Simulation summary

tetragonal Ti$_{2}$N$_{2}$F (I4/mmm, No. 139), double counting: fixed, bands: r2scan, kelvin: 600, wavelength: 633 / r²SCAN+DMFT at 600 K with no U on the anions and a fixed double counting, paramagnetic, from the conductivity under 0.5 eV / DMFT plasma frequency from the optical conductivity below 0.5 eV: 3.99 eV
tetragonal CaLa$_{2}$Sn$_{9}$ (P4/mmm, No. 123) / r2SCAN meta-GGA / average Bader charge of Ca: 1.33 e / average Bader charge of La: 1.34 e / average Bader charge of Sn: -0.45 e
trigonal Ta$_{2}$Nb$_{2}$CN (P$\bar{3}$m1, No. 164) / HSE06 hybrid DFT / enthalpy of formation: -0.86 eV atom⁻¹
orthorhombic Ga$_{4}$SnO$_{7}$ (Pmn2$_{1}$, No. 31), p-type transport / HSE06 + SOC / thermopower S with 1e+18 carriers/cm³ at 600 K: 765 μV K⁻¹ / thermopower S with 1e+19 carriers/cm³ at 600 K: 567 μV K⁻¹ / thermopower S with 1e+20 carriers/cm³ at 600 K: 370 μV K⁻¹ / thermopower S with 1e+21 carriers/cm³ at 600 K: 180 μV K⁻¹
monoclinic Li$_{2}$Ti$_{6}$O$_{13}$ (C2/m, No. 12), n-type conduction / r²SCAN + SOC (remark: The electrons are so heavy that they may hop rather than move in bands, which the calculation assumes) / thermopower S with 1e+18 carriers/cm³ at 900 K: -867 μV K⁻¹ / thermopower S with 1e+19 carriers/cm³ at 900 K: -669 μV K⁻¹ / thermopower S with 1e+20 carriers/cm³ at 900 K: -470 μV K⁻¹ / thermopower S with 1e+21 carriers/cm³ at 900 K: -272 μV K⁻¹
hexagonal Hg$_{2}$WMoN$_{4}$ (P$\bar{6}$m2, No. 187) / AM05 / N(E) within ~0.2 eV of E$_{F}$: 0.406 states/eV per atom
AgBiRuO4 (P-1) / r²SCAN+rVV10 / V/N: 13.5 Å³ per atom
monoclinic SrPtSn$_{2}$ (P2$_{1}$/m, No. 11) / r2SCAN meta-GGA / lightness in the CIE L*a*b* color space: 73 / redness (a*): -2 / b* value: -2 / CIELAB chroma C*: 3
orthorhombic GdNi$_{2}$Ga (Pmma, No. 51) / r²SCAN+rVV10 / crystal density: 8.92 g cm⁻³ / energy above the lowest-energy combination of other phases: 1 meV per atom / cohesive energy E$_{c}$: 4.82 eV atom⁻¹ / Fermi-level density of states: 0.49 per eV per atom
W2Mn3Fe (R-3m) / r2SCAN meta-GGA / EFG V$_{zz}$ (Fe): -2.63 ×10²¹ V/m² / EFG asymmetry parameter η at the Fe site: 0.14
cubic ScMgPtAu (F$\bar{4}$3m, No. 216) / r2SCAN meta-GGA / Sc-3d N(E$_{F}$) per eV per Sc atom: 0.78 / Pt-5d N(E$_{F}$) per eV per Pt atom: 0.21 / Au-5d N(E$_{F}$) per eV per Au atom: 0.078
ScZn2Al (Amm2) / r2SCAN meta-GGA / EFG V$_{zz}$ (Al): 1.75 ×10²¹ V/m² / EFG asymmetry parameter η at the Al site: 0.19 / Al NQCC (absolute value): 6.20 MHz / position of the highest-frequency peak in the aluminum NQR spectrum: 1.85 MHz
Sr2Ag3Ga2 (Cmcm) / r2SCAN meta-GGA / average Bader volume per Sr atom: 20.1 Å3 / average Bader volume per Ag atom: 28.2 Å3 / average Bader volume per Ga atom: 22.1 Å3
Bi-IV (Cmce) / PBEsol+D3(BJ) / N(E) within ~0.2 eV of E$_{F}$: 0.547 states/eV per atom
orthorhombic YTi$_{2}$O$_{5}$ (Pmmn, No. 59), (021) slab, terminated by O (out of TiO) over O, Ti (out of TiO) and O, from the bulk band edges / r2SCAN meta-GGA / VBM depth below vacuum: 4.84 eV
cubic SrTcO$_{3}$ / r2SCAN meta-GGA / electron density-of-states effective mass: 4.7 m_0 / effective density of states for electrons at room temperature: 2.6e+20 cm⁻³ / energy offset of the next same-spin conduction band: 0.00 eV / hole effective mass m$_{p}$*: 1.7 m_0 / m$_{dh}$*: 10 m_0 / N$_{v}$ at room temperature: 8.4e+20 cm⁻³